Simulation summary

CuMnInSe3 [P-4]; r²SCAN+rVV10; total spin moment 0.00 μB/formula unit
MnFeB8 [P2/m]; PBEsol; magnetic moment 0.46 μB/formula unit
Ga₁₆Rh₇Zr₆ [Fm3̄m]; r2SCAN; magnetic moment per formula unit 0.00 μB
CuMnLaP₂ [I4̄m2]; r2SCAN; magnetic moment per formula unit 0.00 μB
cubic Laves phase W₂Hf; r2SCAN; magnetic moment per formula unit 0.00 μB
ZnCo₂Sc [Cmcm]; PBEsol; net magnetic moment 0.00 μB per formula unit
GaBaNaH₆ [F4̄3m]; r2SCAN; total magnetic moment 0.00 μB per formula unit
RhIrCa₂O₆ [C2/m]; rSCAN; net moment 0.00 μB/formula unit
Y₂BaS₄ [P4̄m2]; r²SCAN+rVV10; total magnetic moment 0.00 μB/formula unit
Na2VOF5 [P31]; r2SCAN; total spin moment 0.00 μB per formula unit
Pb₂TeS [R3̄m]; PBE; net magnetic moment 0.00 μB per formula unit
ZnBiO₂Cl [P4mm]; r2SCAN; net magnetic moment 0.00 μB per formula unit
rock-salt chromium monotelluride; BLYP; total spin moment 3.99 μB per formula unit
Cu2MoTe4 [I-42m]; r2SCAN; net magnetic moment per formula unit 0.00 μB
Ti3VSe8 [P-3m1]; r²SCAN+rVV10 (remark: another spin order may be lower); net magnetic moment 1.06 μB/formula unit
PdFe₂ [Fd3̄m]; r2SCAN; total spin moment per formula unit 5.96 μB